With r²SCAN+U, we obtain for ZnSc2VO6 (P1, #1) a volume of 10.9 Å³ per atom. Calculations on RbTi2As2 (I4/mmm) with r2SCAN yield a volume of 26.4 Å³ per atom. Calculations on Zr2CH2 (P-3m1) with optB86b-vdW yield a volume of 10.6 Å³ per atom. Calculations on Sr2Mg5Ga3 (P-4m2, #115) with r2SCAN yield a volume of 25.4 Å³ per atom. With HSE06+D3, we obtain for Zn2TeSe (R3m) a volume of 24.8 Å³ per atom. With PET-OMAD-S (machine-learned potential), we obtain for RuRh3Pt4 (P4/mmm) a volume of 14.5 Å³ per atom. Calculations on GaAlNSb (Cc, #9) with HSE06 yield a volume of 17.8 Å³ per atom. Calculations on RuPt (Pm-3m, #221) with r2SCAN yield a volume of 14.7 Å³ per atom. With LAK, we obtain for Ba3OS2 (P-3m1) a volume of 29.5 Å³ per atom. With r2SCAN, we obtain for BeS (P63mc, #186) a volume of 14.4 Å³ per atom. Calculations on LaNiPdAl5 (Imm2) with r2SCAN yield a volume of 17.8 Å³ per atom. With PBEsol, we obtain for NbTaMo4 (Cmmm, #65) a volume of 16.0 Å³ per atom. Calculations on Ti2Br5Cl (Amm2, #38) with HSE06+D3 yield a volume of 29.3 Å³ per atom. With r2SCAN, we obtain for YMgSi2O5N (C2, #5) a volume of 10.9 Å³ per atom. With HISS, we obtain for SrEu3Mg4 (P4/mmm, #123) a volume of 36.1 Å³ per atom. With r2SCAN, we obtain for V2CrMn (Fm-3m, #225) a volume of 12.7 Å³ per atom.